r²SCAN+rVV10 shifted to the HSE06 gap gives Cs₂CuMnS₄ (cesium copper manganese sulfide) [Fddd] a static refractive index n(0) of 2.71, an electronic dielectric constant of 7.34, a 589 nm refractive index of 2.17, a birefringence in the long-wavelength limit of 0.865, an optical anisotropy Δn (589 nm) of 0.546 and an E_onset (direct absorption, α = 1/μm) of 1.01 eV. r²SCAN+U shifted to the HSE06 gap gives Bi₂ZnMnO₆ (bismuth zinc manganese oxide) [P4mm] a static refractive index n(0) of 2.48, an electronic dielectric constant of 6.16, a 589 nm refractive index of 2.68, a birefringence in the long-wavelength limit of 0.208, an optical anisotropy Δn (589 nm) of 0.297 and an E_onset (direct absorption, α = 1/μm) of 2.41 eV. r²SCAN+rVV10 shifted to the HSE06 gap gives Rb₂MnCrS₄ (rubidium manganese chromium sulfide) [Fddd] a static refractive index n(0) of 2.15, an electronic dielectric constant of 4.64, a 589 nm refractive index of 2.38, a birefringence in the long-wavelength limit of 0.245, an optical anisotropy Δn (589 nm) of 0.399 and an E_onset (direct absorption, α = 1/μm) of 2.34 eV. r²SCAN+rVV10 shifted to the HSE06 gap predicts that Cu₂SnTe₂ (copper tin telluride) [C2/c] has a static refractive index n(0) of 4.78, an electronic dielectric constant of 22.8, a 589 nm refractive index of 3.63, a birefringence in the long-wavelength limit of 1.980, an optical anisotropy Δn (589 nm) of 2.602 and an E_onset (direct absorption, α = 1/μm) of 0.61 eV. r²SCAN shifted to the HSE06 gap predicts that TlC3ON3 [C2/c] has a static refractive index n(0) of 1.93, an electronic dielectric constant of 3.73, a 589 nm refractive index of 2.02, a birefringence in the long-wavelength limit of 0.126, an optical anisotropy Δn (589 nm) of 0.167 and a V-number of 13. r²SCAN shifted to the HSE06 gap gives Tl₂Zr₃OF₁₂ [R-3m] a static refractive index n(0) of 1.73, an electronic dielectric constant of 2.98, a 589 nm refractive index of 1.75, a birefringence in the long-wavelength limit of 0.014, an optical anisotropy Δn (589 nm) of 0.015 and a V-number of 47. r²SCAN shifted to the HSE06 gap predicts that Rb₂AgCuF₆ (rubidium silver copper fluoride) [Fm-3m] has a static refractive index n(0) of 2.50, an electronic dielectric constant of 6.24, a 589 nm refractive index of 2.45, an E_onset (direct absorption, α = 1/μm) of 1.73 eV, a calculated onset energy in excess of the band gap E_g of 0.36 eV and an E_onset (direct absorption, α = 10/μm) of 1.81 eV. r²SCAN+rVV10 shifted to the HSE06 gap gives TlZnBr₃ (thallium zinc bromide) [P1] a static refractive index n(0) of 2.01, an electronic dielectric constant of 4.05, a 589 nm refractive index of 2.08, a birefringence in the long-wavelength limit of 0.061, an optical anisotropy Δn (589 nm) of 0.071 and a V-number of 22. r²SCAN+U shifted to the HSE06 gap gives SrMnSi₂O₆ [C2/c] a static refractive index n(0) of 1.71, an electronic dielectric constant of 2.91, a 589 nm refractive index of 1.72, a birefringence in the long-wavelength limit of 0.032, an optical anisotropy Δn (589 nm) of 0.033 and a V-number of 63. r²SCAN shifted to the HSE06 gap predicts that Ca₃Cd₂O₅ (calcium cadmium oxide) [C2/m] has a static refractive index n(0) of 1.98, an electronic dielectric constant of 3.94, a 589 nm refractive index of 2.04, a birefringence in the long-wavelength limit of 0.011, an optical anisotropy Δn (589 nm) of 0.013 and a V-number of 25. r²SCAN+U+rVV10 shifted to the HSE06 gap gives TlInVBr6 [P-31c] a static refractive index n(0) of 2.00, an electronic dielectric constant of 3.99, a 589 nm refractive index of 2.09, a birefringence in the long-wavelength limit of 0.028, an optical anisotropy Δn (589 nm) of 0.063 and an E_onset (direct absorption, α = 1/μm) of 2.67 eV. r²SCAN+rVV10 shifted to the HSE06 gap gives RbK4Br5 [I4/mmm] a static refractive index n(0) of 1.61, an electronic dielectric constant of 2.59, a 589 nm refractive index of 1.63, a birefringence in the long-wavelength limit of 0.000, an optical anisotropy Δn (589 nm) of 0.000 and a V-number of 39. r²SCAN+U shifted to the HSE06 gap predicts that CsCePdCl6 [C2] has a static refractive index n(0) of 1.70, an electronic dielectric constant of 2.89, a 589 nm refractive index of 1.73, a birefringence in the long-wavelength limit of 0.147, an optical anisotropy Δn (589 nm) of 0.164 and a V-number of 27. r²SCAN+rVV10 shifted to the HSE06 gap gives Na₂AgOsCl₈ (sodium silver osmium chloride) [P2/m] a static refractive index n(0) of 3.62, an electronic dielectric constant of 13.1, a 589 nm refractive index of 1.95, a birefringence in the long-wavelength limit of 2.847, an optical anisotropy Δn (589 nm) of 0.820 and an E_onset (direct absorption, α = 1/μm) of 0.44 eV. r²SCAN+U+rVV10 shifted to the HSE06 gap gives CoC₂O₄·4H₂O [P-1] a static refractive index n(0) of 1.58, an electronic dielectric constant of 2.49, a 589 nm refractive index of 1.60, a birefringence in the long-wavelength limit of 0.236, an optical anisotropy Δn (589 nm) of 0.257 and a V-number of 42. r²SCAN shifted to the HSE06 gap+SOC gives KBiIn₂Cl₆ (potassium bismuth indium chloride) [R3] a static refractive index n(0) of 2.02, an electronic dielectric constant of 4.06, a 589 nm refractive index of 2.12, a birefringence in the long-wavelength limit of 0.017, an optical anisotropy Δn (589 nm) of 0.018 and a V-number of 12. r²SCAN+rVV10 shifted to the HSE06 gap predicts that CsK₂SbS₄ [I-42m] has a static refractive index n(0) of 1.89, an electronic dielectric constant of 3.57, a 589 nm refractive index of 1.96, a birefringence in the long-wavelength limit of 0.027, an optical anisotropy Δn (589 nm) of 0.028 and a V-number of 18. r²SCAN shifted to the HSE06 gap predicts that Cs2CuPdO4 [Amm2] has a static refractive index n(0) of 2.17, an electronic dielectric constant of 4.71, a birefringence in the long-wavelength limit of 1.072, an optical anisotropy Δn (589 nm) of 2.163 and an E_onset (direct absorption, α = 1/μm) of 1.60 eV. r²SCAN+rVV10 shifted to the HSE06 gap gives C₁₄H₂₃NO₂ [P-1] a static refractive index n(0) of 1.65, an electronic dielectric constant of 2.73, a 589 nm refractive index of 1.67, a birefringence in the long-wavelength limit of 0.073, an optical anisotropy Δn (589 nm) of 0.079 and a V-number of 63. r²SCAN shifted to the HSE06 gap predicts that defect chalcopyrite HgAl2Se4 [I-4] has a static refractive index n(0) of 2.50, an electronic dielectric constant of 6.26, a 589 nm refractive index of 2.73, a birefringence in the long-wavelength limit of 0.059, an optical anisotropy Δn (589 nm) of 0.088 and an E_onset (direct absorption, α = 1/μm) of 2.45 eV. r²SCAN+U shifted to the HSE06 gap predicts that MgFeScO4 [Imma] has a static refractive index n(0) of 1.96, an electronic dielectric constant of 3.85, a 589 nm refractive index of 2.01, a birefringence in the long-wavelength limit of 0.039, an optical anisotropy Δn (589 nm) of 0.043 and a V-number of 26. When NaLa(SO4)2·H2O (P3121) is measured, the refractive index is 1.586 (single crystal, at 589 nm, along c). r²SCAN shifted to the HSE06 gap predicts that NaLa(SO4)2·H2O [P3121] has a static refractive index n(0) of 1.57, an electronic dielectric constant of 2.47, a 589 nm refractive index of 1.58, a birefringence in the long-wavelength limit of 0.026, an optical anisotropy Δn (589 nm) of 0.027 and a V-number of 84. r²SCAN shifted to the HSE06 gap gives Rb₂RuO₂F₄ [C2/m] a static refractive index n(0) of 1.81, an electronic dielectric constant of 3.29, a 589 nm refractive index of 1.87, a birefringence in the long-wavelength limit of 0.596, an optical anisotropy Δn (589 nm) of 0.689 and a V-number of 18. r²SCAN+rVV10 shifted to the HSE06 gap predicts that C₂H₉N₄O₄PS [P-1] has a static refractive index n(0) of 1.67, an electronic dielectric constant of 2.79, a 589 nm refractive index of 1.70, a birefringence in the long-wavelength limit of 0.254, an optical anisotropy Δn (589 nm) of 0.285 and a V-number of 30.